crystal	space group	functional	ratio of the lowest phonon gap's upper edge to its lower (1 if there is no gap) by r2SCAN	zero-point energy by r2SCAN [meV per atom]	vibrational entropy at 298 K by r2SCAN [J/(mol K)]
Sb1 Se2	C2/m	r2SCAN+rVV10, harmonic	1.11	22.7	127.2